First-principles data

[r²SCAN] orthorhombic LaGd3O4Cl4 [Amm2]: other spins edge below the valence band top = 0.02 eV, other spins edge above the conduction band bottom = 0.12 eV
[r2SCAN+U] Ba7Mn(BO3)6 [R-3]: other spins edge below the valence band top = 0.02 eV, other spins edge above the conduction band bottom = 1.19 eV
[r2SCAN+rVV10] Na3AmBr6 [R3]: other spins edge below the valence band top = 1.05 eV, other spins edge above the conduction band bottom = 2.64 eV
[r2SCAN+rVV10] monoclinic C6H12ClCuNO5 [Cc]: other spins edge below the valence band top = 0.09 eV, other spins edge above the conduction band bottom = 3.05 eV
[r2SCAN+rVV10] triclinic C24H22CuN4O4 [P-1]: other spins edge below the valence band top = 0.07 eV, other spins edge above the conduction band bottom = 1.19 eV
[r2SCAN+U] monoclinic Ca2MnAl2Si3O13 [P21/m]: other spins edge below the valence band top = 0.01 eV, other spins edge above the conduction band bottom = 0.53 eV
[r2SCAN+U] triclinic LiV(SO4)2 [P1]: other spins edge below the valence band top = 1.36 eV, other spins edge above the conduction band bottom = 1.29 eV